{"formula": "Zr2Ir2Sn", "sg": "Immm, No. 71", "xc": "r2SCAN", "volume of the unit cell (10 atoms) [Å³]": 191.7, "volume per atom [Å³]": 19.17}
{"formula": "GeSi4C", "sg": "Cm, No. 8", "xc": "mBEEF", "volume of the unit cell (12 atoms) [Å³]": 198.7, "volume per atom [Å³]": 16.56}
{"formula": "Nb3Ru5Ni4", "sg": "Pmmm, No. 47", "xc": "PET-MAD-S 1.6 (machine-learned potential)", "volume of the unit cell [Å³]": 161.7, "number of atoms in the cell": 12}
{"formula": "ordered Sc0.5Al0.5N", "sg": "P3m1, No. 156", "xc": "PBEsol", "volume of the unit cell [Å³]": 48.92, "number of atoms in the cell": 4}
{"formula": "Mg2Ta2O5", "sg": "P-1, No. 2", "xc": "r2SCAN", "volume of the unit cell (36 atoms) [Å³]": 404.3}
{"formula": "Ca4BiTeSBr", "sg": "I-4m2, No. 119", "xc": "r2SCAN", "volume of the unit cell (Z = 2) [Å³]": 477.1, "volume per atom [Å³]": 29.82}
{"formula": "Ti3MoC2N2", "sg": "P4mm, No. 99", "xc": "PET-OMAD-S (machine-learned potential)", "volume of the unit cell (8 atoms) [Å³]": 77.44}
{"formula": "Rb2AuCuSe2", "sg": "C2/m", "xc": "r2SCAN", "volume of the unit cell (12 atoms) [Å³]": 412.1}
{"formula": "ordered Hg0.75Cd0.25Se", "sg": "R3m, No. 160", "xc": "PBEsol", "volume of the unit cell (hexagonal axes, 24 atoms) [Å³]": 687.9}
{"formula": "AgCoPaO4", "sg": "Imma, No. 74", "xc": "r²SCAN+U", "volume of the unit cell [Å³]": 394.0, "number of formula units Z": 4}
{"formula": "half-Heusler lanthanum platinum bismuthide", "sg": "F-43m, No. 216", "xc": "r2SCAN", "volume of the unit cell (12 atoms) [Å³]": 334.0, "volume per atom [Å³]": 27.83}
{"formula": "V2Cr3", "sg": "I4/mmm, No. 139", "xc": "PBEsol", "volume of the unit cell [Å³]": 117.6, "number of formula units Z": 2, "volume per atom [Å³]": 11.76}